Computed values

Calculations on Li2Ag3PuO6 (C2/m, No. 12) with r2SCAN+U yield a magnetic moment per atom of 0.1 μB per atom.

Calculations on Pr2Ti2O5S2 (I4/mmm, No. 139) with r2SCAN meta-GGA yield an elastic constant C11 of 248 GPa, an elastic constant C12 of 90.8 GPa, an elastic constant C13 of 95.1 GPa, an elastic constant C33 of 160 GPa, an elastic constant C44 of 41.0 GPa and an elastic constant C66 of 116 GPa.